r²SCAN gives ordered Mg0.25Zn0.75S (I-42m) a Frohlich coupling (hole) of 1.3 and a Frohlich coupling (electron) of 0.63.